Simulation summary

Calculations on the (0001) surface of KSbO3 [R-3] with DD-RSH-CAM, with the vacuum from r2SCAN+rVV10 yield a DD-RSH-CAM ionization potential of the most stable surface of 6.37 eV and an E_vac − E_CBM (DD-RSH-CAM) of -0.13 eV.